When a-Zr₃₆Ir₂₆Cu₂₁Ta₁₇ is calculated with DFT (r2SCAN) (remark: a learned potential made the glass), the vibrational entropy S_vib at 300 K is 4.69 k_B per atom and the E_ZPE is 25.2 meV/atom.
We ran DFT (r2SCAN) on a-Fe₄₅Co₂₈B₁₅Zr₁₂ (remark: a learned potential made the glass) and found that its vibrational entropy S_vib at 300 K is 3.31 k_B per atom and its E_ZPE is 43.4 meV/atom.
When non-crystalline ZnO-GeO₂-Ga₂O₃-WO₃ (31.9 mol% GeO₂, 10.6 mol% WO₃ and 6.4 mol% Ga₂O₃, balance ZnO) is calculated with r²SCAN+rVV10 (remark: a learned potential made the glass), the vibrational entropy S_vib at 300 K is 2.56 k_B per atom and the E_ZPE is 69.4 meV/atom.
When non-crystalline Te₄₄Ge₃₂As₂₄ is calculated with r²SCAN+rVV10 (remark: a learned potential made the glass), the vibrational entropy S_vib at 300 K is 5.24 k_B per atom and the E_ZPE is 23.2 meV/atom.
We ran r²SCAN+rVV10 on non-crystalline Ga₂O₃-SnO₂ (41.3 mol% SnO₂, balance Ga₂O₃) (remark: a learned potential made the glass) and found that its vibrational entropy S_vib at 300 K is 2.29 k_B per atom and its E_ZPE is 70.8 meV/atom.
We ran r²SCAN+rVV10 on non-crystalline La₀.₆Zr₀.₄O₁.₄₆N₀.₁₆ (remark: a learned potential made the glass) and found that its vibrational entropy S_vib at 300 K is 2.84 k_B per atom and its E_ZPE is 56.1 meV/atom.
We ran r²SCAN+rVV10 on non-crystalline Ta₂O₅-Y₂O₃-TiO₂ (29.5 mol% Y₂O₃ and 9.5 mol% TiO₂, balance Ta₂O₅) (remark: a learned potential made the glass) and found that its vibrational entropy S_vib at 300 K is 2.48 k_B per atom and its E_ZPE is 69.3 meV/atom.
When amorphous Sn73W19In8 oxide is calculated with r²SCAN+rVV10 (remark: a learned potential made the glass), the vibrational entropy S_vib at 300 K is 2.45 k_B per atom and the E_ZPE is 70.1 meV/atom.